[PBEsol] YPtAuIn [F-43m, no. 216], neutral Y antisite on the Pt site (Y(Pt)), simulation box of 32 atoms: density of states within about 0.4 eV of the Fermi level = 0.490 states/eV per atom
[HISS] BaRh2Zn [C2/m]: density of states within about 0.4 eV of the Fermi level = 0.300 states/eV per atom
[rMS-RPBEl] Zr5PtFe4 [P4/mmm, no. 123], without spin polarization: density of states within about 0.4 eV of the Fermi level = 0.635 states/eV per atom, energy relative to the ferromagnetic start = 68.81 meV per Fe atom
[PBEsol] Ta3NbRu2 [P-1, no. 2] (remark: doubtful: the cells may differ in a second way, such as a distortion that only some of them made, so their differences needn't come from the stated change): density of states within about 0.4 eV of the Fermi level = 0.733 states/eV per atom, energy relative to the Amm2 order = -2.088 meV/atom
[HSE06] La4PtSeS2 [Imma, no. 74], Imma ordering, 46% unlike pairs: density of states within about 0.4 eV of the Fermi level = 0.515 states/eV per atom
[r2SCAN+SOC] Zr4RhCo [I422, no. 97]: density of states within about 0.4 eV of the Fermi level = 1.119 states/eV per atom
[r2SCAN] Mg2YAg [Imm2, no. 44]: density of states within about 0.4 eV of the Fermi level = 0.537 states/eV per atom, shear modulus (Hill average) = 27.16 GPa, Young's modulus (Hill average) = 69.88 GPa, Poisson's ratio (Hill average) = 0.287, longitudinal speed of sound in a polycrystal = 4.453 km/s, transverse speed of sound in a polycrystal = 2.435 km/s
[HSE06] BaIn2 [P63/mmc] (remark: doubtful): density of states within about 0.4 eV of the Fermi level = 0.092 states/eV per atom
[LDA] Mo5RuPtAl [Pmm2, no. 25]: density of states within about 0.4 eV of the Fermi level = 0.629 states/eV per atom
[r2SCAN] Ba2SrAl2SnO9 [P-3m1, no. 164], (0001) biaxial strain, ε = +2.25% (remark: doubtful: the average over energy may be far from the value at the Fermi level itself, and can even change the other way): density of states within about 0.4 eV of the Fermi level = 0.680 states/eV per atom
[r2SCAN+SOC] Y5Ag [P4/mmm, no. 123]: density of states within about 0.4 eV of the Fermi level = 1.445 states/eV per atom
[rev-vdW-DF2] MgAgF4 [P2_1/c, no. 14], neutral Ag-site vacancy (V(Ag)), simulation box of 24 atoms: density of states within about 0.4 eV of the Fermi level = 0.331 states/eV per atom
[HSEsol] Ta4FeP [P4/mcc, no. 124], Nb substitutional on Ta (Nb(Ta)), on 1 of 16 sublattice sites: density of states within about 0.4 eV of the Fermi level = 0.535 states/eV per atom
[LDA] MgFe6P4 [P-6m2], As substituting for P (6-fold site), 1 in 12: density of states within about 0.4 eV of the Fermi level = 1.084 states/eV per atom
[WC] ZrPdZnIn [Imm2, no. 44]: density of states within about 0.4 eV of the Fermi level = 0.374 states/eV per atom
[LDA] Cu2C3S3 [P-1]: density of states within about 0.4 eV of the Fermi level = 0.230 states/eV per atom
[r2SCAN+SOC] Ca9Te2Se [C2/m, no. 12]: density of states within about 0.4 eV of the Fermi level = 0.683 states/eV per atom
[HSE06] CsCl-type PdIn, Si substitutional on In (Si(In)), on 1 of 16 sublattice sites: density of states within about 0.4 eV of the Fermi level = 0.281 states/eV per atom
[PBEsol] CrHfCN [I-4m2] (remark: doubtful: it relaxed to a cell whose proportions differ from the given one's by over 8%): density of states within about 0.4 eV of the Fermi level = 0.459 states/eV per atom, spin polarisation near the Fermi level = 35.58 %, largest spin moment on one atom = 2.233 μB
[r2SCAN] Ti3WAlCo [Amm2, no. 38]: density of states within about 0.4 eV of the Fermi level = 0.717 states/eV per atom, spin polarisation near the Fermi level = 15.20 %, largest spin moment on one atom = 1.604 μB
[PBEsol] BaSrRu2O6 [I-42m, no. 121], Sb substitutional on Ru (Sb(Ru)), on 1 of 6 sublattice sites: density of states within about 0.4 eV of the Fermi level = 0.516 states/eV per atom, spin polarisation near the Fermi level = -10.37 %, net spin moment of the cell = 6.355 μB, largest spin moment on one atom = 0.941 μB
[r2SCAN] CrCu5 [Cm, no. 8]: density of states within about 0.4 eV of the Fermi level = 0.355 states/eV per atom, largest spin moment on one atom = 3.406 μB
[HSE06] PdPt3Si4 [Pm, no. 6]: density of states within about 0.4 eV of the Fermi level = 0.205 states/eV per atom
[r2SCAN] Pt2PdAl [P4/mbm, no. 127], neutral Pd-site vacancy (V(Pd)), simulation box of 32 atoms: density of states within about 0.4 eV of the Fermi level = 0.534 states/eV per atom